{"compound": "YAg3P2S8", "space_group": "C2/c, #15", "system": "hole carriers", "method": "HSE06+SOC", "Seebeck coefficient at 300 K (doping 1e+18 per cm³) [μV/K]": 678, "Seebeck coefficient at 300 K (doping 1e+19 per cm³) [μV/K]": 480, "Seebeck coefficient at 300 K (doping 1e+20 per cm³) [μV/K]": 282, "Seebeck coefficient at 300 K (doping 1e+21 per cm³) [μV/K]": 85}
{"compound": "CuScW2O8", "space_group": "P-1", "system": "electrons", "method": "HSE06+SOC", "Seebeck coefficient at 300 K (doping 1e+18 per cm³) [μV/K]": -646, "Seebeck coefficient at 300 K (doping 1e+19 per cm³) [μV/K]": -448, "Seebeck coefficient at 300 K (doping 1e+20 per cm³) [μV/K]": -255, "Seebeck coefficient at 300 K (doping 1e+21 per cm³) [μV/K]": -97}
{"compound": "K2SrCdSb2", "space_group": "Pmc2_1, #26", "system": "hole carriers", "method": "r²SCAN+SOC", "remark": "The undoped crystal's own electrons and holes change the coefficient by 10 μV/K or more up to 10¹⁸ per cm³ at 600 K and up to 10¹⁹ at 900 K, and the second set's often at heavier doping and lower temperature too. Those values hang on the gap, and on giving electrons and holes the same relaxation time. r2SCAN usually makes a gap too narrow. HSE06 gives these bands a gap of 0.73 eV", "Seebeck coefficient at 300 K (doping 1e+18 per cm³) [μV/K]": 421, "Seebeck coefficient at 300 K (doping 1e+19 per cm³) [μV/K]": 235, "Seebeck coefficient at 300 K (doping 1e+20 per cm³) [μV/K]": 98, "Seebeck coefficient at 300 K (doping 1e+21 per cm³) [μV/K]": 24}
{"compound": "ZnWO4 (zinc tungstate)", "space_group": "C2/c, #15", "system": "hole carriers", "method": "HSE06+SOC", "Seebeck coefficient at 300 K (doping 1e+18 per cm³) [μV/K]": 630, "Seebeck coefficient at 300 K (doping 1e+19 per cm³) [μV/K]": 432, "Seebeck coefficient at 300 K (doping 1e+20 per cm³) [μV/K]": 241, "Seebeck coefficient at 300 K (doping 1e+21 per cm³) [μV/K]": 87}
{"compound": "BiAl2S4", "space_group": "P4/nnc", "system": "holes", "method": "HSE06+SOC", "Seebeck coefficient at 300 K (doping 1e+18 per cm³) [μV/K]": 604, "Seebeck coefficient at 300 K (doping 1e+19 per cm³) [μV/K]": 406, "Seebeck coefficient at 300 K (doping 1e+20 per cm³) [μV/K]": 219, "Seebeck coefficient at 300 K (doping 1e+21 per cm³) [μV/K]": 77}
{"compound": "Mg2Si5N8", "space_group": "Cc, #9", "system": "electron transport", "method": "HSE06+SOC", "Seebeck coefficient at 300 K (doping 1e+18 per cm³) [μV/K]": -385, "Seebeck coefficient at 300 K (doping 1e+19 per cm³) [μV/K]": -196, "Seebeck coefficient at 300 K (doping 1e+20 per cm³) [μV/K]": -61}
{"compound": "Cd2OTe", "space_group": "I-42d, #122", "system": "electron transport", "method": "r²SCAN+SOC", "remark": "The undoped crystal's own electrons and holes change the coefficient by 10 μV/K or more up to 10¹⁸ per cm³ at 300 K, up to 10¹⁹ at 600 K and up to 10¹⁹ at 900 K, and the second set's often at heavier doping and lower temperature too. Those values hang on the gap, and on giving electrons and holes the same relaxation time. r2SCAN usually makes a gap too narrow. HSE06 gives these bands a gap of 0.41 eV", "Seebeck coefficient at 300 K (doping 1e+18 per cm³) [μV/K]": -77, "Seebeck coefficient at 300 K (doping 1e+19 per cm³) [μV/K]": -48}
{"compound": "Sr(N3)2", "space_group": "Fddd", "system": "holes", "method": "HSE06+SOC", "remark": "The holes are so heavy that they may hop rather than move in bands, which the calculation assumes", "Seebeck coefficient at 300 K (doping 1e+18 per cm³) [μV/K]": 781, "Seebeck coefficient at 300 K (doping 1e+19 per cm³) [μV/K]": 583, "Seebeck coefficient at 300 K (doping 1e+20 per cm³) [μV/K]": 384, "Seebeck coefficient at 300 K (doping 1e+21 per cm³) [μV/K]": 185}